DFT results

Compound  Space group  Functional  Donor level depth E<sub>C</sub> − E<sub>D</sub> (hydrogenic model) [meV]  a<sub>B</sub>* of a hydrogen-like donor [angstrom]  Effective static dielectric constant seen by a point charge
NaAg<sub>3</sub>Hg<sub>2</sub>Ge<sub>2</sub>S<sub>8</sub>  P-4, No. 81  r2SCAN  14.8  37.5  13.0